{"compound": "Zn2HgS3", "space_group": "Fdd2", "method": "r²SCAN+rVV10", "volume of the unit cell (96 atoms) [Å³]": 2032, "volume per atom [Å³]": 21.17}
{"compound": "Ga2Rh3La", "space_group": "P6/mmm", "method": "r2SCAN", "volume of the unit cell (6 atoms) [Å³]": 104.9, "volume per atom [Å³]": 17.49}
{"compound": "La2S3", "space_group": "Fddd", "method": "r2SCAN", "volume of the unit cell (80 atoms) [Å³]": 2555}
{"compound": "Bi2PtCs2", "space_group": "Cmcm", "method": "PBEsol", "volume of the unit cell [Å³]": 792.7, "number of atoms in the cell": 20, "volume per atom [Å³]": 39.63}
{"compound": "ordered GeS0.5Se0.5", "space_group": "R-3m", "method": "PBE", "volume of the unit cell (hexagonal axes, 12 atoms) [Å³]": 255.3, "volume per atom [Å³]": 21.27}
{"compound": "ZnCuAgAu", "space_group": "F-43m", "method": "WC", "volume of the unit cell (16 atoms) [Å³]": 234.2, "volume per atom [Å³]": 14.64}
{"compound": "WTa3Se8", "space_group": "R-3m", "method": "rev-vdW-DF2", "volume of the unit cell (hexagonal axes) [Å³]": 783.0, "number of formula units Z": 3}
{"compound": "NiBaO2", "space_group": "P3121", "method": "HSE06", "volume of the unit cell [Å³]": 199.0, "number of atoms in the cell": 12}
{"compound": "Li2GeTe3", "space_group": "Cmc21", "method": "r²SCAN+rVV10", "volume of the unit cell (24 atoms) [Å³]": 724.3}
{"compound": "Ru3CoSc4C8", "space_group": "I-42m", "method": "SevenNet-0 (machine-learned potential)", "volume of the unit cell (Z = 2) [Å³]": 361.7}
{"compound": "Cr2NbN2", "space_group": "C2/m", "method": "r²SCAN+rVV10", "volume of the unit cell (30 atoms) [Å³]": 333.3, "volume per atom [Å³]": 11.11}
{"compound": "Al15FeSb12As4", "space_group": "R3m", "method": "r²SCAN+rVV10", "volume of the unit cell (hexagonal axes) [Å³]": 2624, "number of atoms in the cell": 96, "volume per atom [Å³]": 27.33}
{"compound": "YPtCuIn", "space_group": "F-43m", "method": "r2SCAN", "volume of the unit cell (16 atoms) [Å³]": 300.5, "volume per atom [Å³]": 18.78}
{"compound": "Ag3PS4", "space_group": "Cm", "method": "r²SCAN+rVV10", "volume of the unit cell (16 atoms) [Å³]": 334.6, "volume per atom [Å³]": 20.91}
{"compound": "CdGeBr6", "space_group": "R3", "method": "r²SCAN+D3(BJ)", "volume of the unit cell (hexagonal axes, Z = 3) [Å³]": 707.2, "volume per atom [Å³]": 29.47}
{"compound": "AgLiF4", "space_group": "P21/c", "method": "r²SCAN+rVV10", "volume of the unit cell [Å³]": 144.6, "number of formula units Z": 2}
{"compound": "GaAl2AsSb2", "space_group": "Cm", "method": "LDA", "volume of the unit cell (Z = 2) [Å³]": 313.0}
{"compound": "Ga4Y", "space_group": "P21/m", "method": "HSE06", "volume of the unit cell [Å³]": 198.2, "number of atoms in the cell": 10}
{"compound": "Ti3Cr3GaGe2", "space_group": "Pnma", "method": "r2SCAN", "volume of the unit cell (Z = 4) [Å³]": 547.6, "volume per atom [Å³]": 15.21}
{"compound": "VScLiF6", "space_group": "P42nm", "method": "r²SCAN+U", "volume of the unit cell (18 atoms) [Å³]": 214.0, "volume per atom [Å³]": 11.89}
{"compound": "brown phase CuNd2BaO5", "method": "r2SCAN", "volume of the unit cell (Z = 2) [Å³]": 263.2}
{"compound": "Zn4SeS3", "space_group": "Cm", "method": "Stillinger-Weber (force field)", "volume of the unit cell [Å³]": 331.9, "number of formula units Z": 2}
{"compound": "Cr4ZrHf", "space_group": "P-3m1", "method": "HSE06", "volume of the unit cell [Å³]": 175.1, "number of formula units Z": 2, "volume per atom [Å³]": 14.60}
{"compound": "Al2In2NP3", "space_group": "Amm2", "method": "r2SCAN", "volume of the unit cell (Z = 2) [Å³]": 320.5, "volume per atom [Å³]": 20.03}
{"compound": "rhombohedral B4C", "method": "PBEsol", "volume of the unit cell (hexagonal axes, Z = 9) [Å³]": 329.4}
{"compound": "Al2MgH8", "space_group": "P-3m1", "method": "rev-vdW-DF2", "volume of the unit cell (Z = 1) [Å³]": 137.1, "volume per atom [Å³]": 12.46}
{"compound": "VTlTeO6", "space_group": "Ima2", "method": "r²SCAN+U", "volume of the unit cell [Å³]": 508.3, "number of atoms in the cell": 36, "volume per atom [Å³]": 14.12}
{"compound": "NaRbS", "space_group": "P4/nmm", "method": "LDA", "volume of the unit cell (Z = 2) [Å³]": 154.1}
{"compound": "Al2Zn5Co6", "space_group": "P63/mmc", "method": "PBE", "volume of the unit cell (Z = 2) [Å³]": 338.8}
{"compound": "Sc4BBi2", "space_group": "I4/mmm", "method": "r²SCAN+SOC", "volume of the unit cell [Å³]": 320.0, "number of formula units Z": 2, "volume per atom [Å³]": 22.86}
{"compound": "Ga5N4P", "space_group": "Imm2", "method": "PET-OMAD-S (machine-learned potential)", "volume of the unit cell (Z = 2) [Å³]": 255.5}
{"compound": "SrAl2S4", "space_group": "I422", "method": "PET-MAD-S 1.6+D3(BJ) (machine-learned potential)", "volume of the unit cell [Å³]": 323.1, "number of atoms in the cell": 14}